IrBa₃O₆ in Fm3̄m, 193Ir nuclear gamma resonance (NGR) spectrum / DFT (r2SCAN) / isomer shift against Ir metal (Ir): 1.22 mm/s
IrCs₂OCl₅ in Cmcm, 193Ir nuclear gamma resonance (NGR) spectrum / r²SCAN+rVV10 / isomer shift against Ir metal (Ir): -0.46 mm/s
Y3Ir2Al9 in Immm, 193Ir Mössbauer spectrum / DFT (r2SCAN) / isomer shift against Ir metal (Ir): -0.03 mm/s
IrMnBaP₂ in I4̄m2, 193Ir nuclear gamma resonance (NGR) spectrum / DFT (r2SCAN) / isomer shift against Ir metal (Ir): -0.13 mm/s
VIrPtZn in P4mm, 193Ir Mössbauer spectrum / DFT (r2SCAN) / isomer shift against Ir metal (Ir): 0.74 mm/s
IrFe₃Ti₂ in P6₃/mmc, 193Ir nuclear gamma resonance (NGR) spectrum / DFT (r2SCAN) / isomer shift against Ir metal (Ir): 1.93 mm/s
Ir₂Ca₂P in C2/c, 193Ir nuclear gamma resonance (NGR) spectrum / DFT (r2SCAN) / isomer shift against Ir metal (Ir): 0.94 mm/s
Al₄PdIr₂La in R3̄m, 193Ir nuclear gamma resonance (NGR) spectrum / DFT (r2SCAN) / isomer shift against Ir metal (Ir): 0.50 mm/s
Al₅IrPa in P4/mmm, 193Ir nuclear gamma resonance (NGR) spectrum / DFT (r2SCAN) / isomer shift against Ir metal (Ir): 0.73 mm/s
Ba3LaIrO6 in R-3c, 193Ir Mössbauer spectrum / DFT (r2SCAN) / isomer shift against Ir metal (Ir): -1.92 mm/s
CdCuIrH₆ in C2, 193Ir nuclear gamma resonance (NGR) spectrum / DFT (r2SCAN) / isomer shift against Ir metal (Ir): 0.15 mm/s
IrRb₂Cl₄F₂ in C2/m, 193Ir nuclear gamma resonance (NGR) spectrum / r²SCAN+rVV10 / isomer shift against Ir metal (Ir): -1.08 mm/s
GaZn₂Ir₄Hf in P4/mmm, 193Ir nuclear gamma resonance (NGR) spectrum / DFT (r2SCAN) / isomer shift against Ir metal (Ir): -0.65 mm/s
Ir₃Mg₃Si₈ in F4̄3m, 193Ir nuclear gamma resonance (NGR) spectrum / DFT (r2SCAN) / isomer shift against Ir metal (Ir): 0.65 mm/s
ZnIrMgSi in P6₃mc, 193Ir nuclear gamma resonance (NGR) spectrum / DFT (r2SCAN) / isomer shift against Ir metal (Ir): 0.66 mm/s
Zn₅PdIr₂Mg₂ in P4/mbm, 193Ir nuclear gamma resonance (NGR) spectrum / DFT (r2SCAN) / isomer shift against Ir metal (Ir): 0.01 mm/s
IrBa₂O₄ in P4/mmm, 193Ir nuclear gamma resonance (NGR) spectrum / DFT (r2SCAN) / isomer shift against Ir metal (Ir): 1.80 mm/s
Zr3NiIrAuAl3 in P-6, 193Ir Mössbauer spectrum / DFT (r2SCAN) / isomer shift against Ir metal (Ir): 2.08 mm/s
AlIr₂Zr₂ in Immm, 193Ir nuclear gamma resonance (NGR) spectrum / DFT (r2SCAN) / isomer shift against Ir metal (Ir): 1.49 mm/s
IrZr₃C in Cmcm, 193Ir nuclear gamma resonance (NGR) spectrum / DFT (r2SCAN) / isomer shift against Ir metal (Ir): 2.27 mm/s
Ir₃Ru₄ in P6₃/m, 193Ir nuclear gamma resonance (NGR) spectrum / DFT (r2SCAN) / isomer shift against Ir metal (Ir): 0.56 mm/s